DFT results

Within vdW-DF2, Ba2MnTeO6 [Fm-3m] (remark: not the ground state) is found to have a total magnetic moment of 4.93 μB/formula unit.

Sr3MoN4 [Pbca] was studied in HSE06, where its total magnetic moment equals 0.00 μB/formula unit.